Crystal & Space group & Functional & Remark & Result \\
\hline
HfZrGe$_2$O$_8$ & I-4m2 & DFT (PBE) & - & unit cell volume 291.4 Å³; number of formula units Z 2 \\
HfVSi$_2$ & R-3m & DFT (PBEsol) & - & unit-cell volume (hexagonal axes, 12 atoms) 182.6 Å³ \\
LaB$_4$C$_4$ & P-6m2 & PET-OMAD-S (machine-learned potential) & - & conventional cell volume (Z = 1) 115.6 Å³ \\
MgMnFeS$_3$ & P4/nmm & r2SCAN+rVV10 & - & cell volume 1270 Å³; number of atoms in the cell 72 \\
ScCoRh & Imma & DFT (PBE) & - & conventional cell volume (12 atoms) 180.0 Å³; volume per atom 15.00 Å³ \\
SbPSe & P4/nmm & PET-OMat-S (machine-learned potential) & - & volume of the unit cell 141.9 Å³; number of formula units Z 2; volume per atom 23.65 Å³ \\
Fe$_5$Ni$_7$ & C2/m & r2SCAN meta-GGA & - & unit-cell volume 266.2 Å³; number of atoms in the cell 24 \\
HfPd$_4$Au & F-43m & MACE-MPA-0 (machine-learned potential) & - & volume of the unit cell 404.4 Å³; number of atoms in the cell 24 \\
rutile CoF$_2$ & - & SevenNet-l3i5 (machine-learned potential) & - & conventional cell volume (6 atoms) 72.90 Å³; volume per atom 12.15 Å³ \\
TlPr$_2$MnTe$_5$ & P-1 & r2SCAN meta-GGA & - & cell volume 1189 Å³; number of formula units Z 4 \\
CrCu5 & P4/mmm & r2SCAN meta-GGA & not the ground state; doubtful & conventional cell volume (Z = 1) 68.35 Å³ \\
Li$_2$MgCl$_4$ & Cmmm & TM & - & unit cell volume 261.6 Å³; number of formula units Z 2 \\